First-principles data

r2SCAN+rVV10 gives NaBiSe$_2$ [I4$_1$/amd, No. 141] a ΔE$_f$ of -0.82 eV per atom. r2SCAN+U predicts that Na$_3$Co$_5$F$_{16}$ [P-1, No. 2] has a ΔE$_f$ of -2.43 eV per atom. r2SCAN+D4 gives AuXeF$_5$ [Cm, No. 8] a ΔE$_f$ of -0.92 eV per atom. r2SCAN+rVV10 predicts that Ag$_3$Zn$_2$SbO$_6$ [C2/m, No. 12] has a ΔE$_f$ of -1.16 eV per atom. r²SCAN predicts that AgCuF$_3$ [Imma, No. 74] has a ΔE$_f$ of -1.55 eV per atom. r²SCAN predicts that Li$_4$Au$_2$InGe [P-4m2, No. 115] has a ΔE$_f$ of -0.51 eV per atom. r²SCAN predicts that Rb$_2$Sn$_4$O$_7$ [P-3, No. 147] has a ΔE$_f$ of -1.55 eV per atom. r²SCAN gives WNiB$_2$ [P2$_1$/m, No. 11] a ΔE$_f$ of -0.25 eV per atom. r2SCAN+rVV10 predicts that Sr$_2$NI [P-3m1, No. 164] has a ΔE$_f$ of -1.31 eV per atom. r2SCAN+U gives Co$_3$O$_5$ [C2/c, No. 15] a ΔE$_f$ of -1.05 eV per atom. r²SCAN gives Hg2Ti5N4 [P-3m1] a ΔE$_f$ of -1.45 eV per atom. r2SCAN+rVV10 predicts that tetragonal TlInTe2 [I4/mcm] (remark: doubtful: it includes the strain energy of another functional's geometry) has a ΔE$_f$ of -0.47 eV per atom. r²SCAN gives ErClF2 [P42/mnm] a ΔE$_f$ of -3.83 eV per atom. LDA gives HfWC [P3m1, No. 156] a ΔE$_f$ of -0.46 eV per atom. rev-vdW-DF2 gives PI$_4$Br [P-43m, No. 215] a ΔE$_f$ of -0.09 eV per atom. r²SCAN gives LuTiB$_4$ [P6/mmm, No. 191] a ΔE$_f$ of -0.93 eV per atom.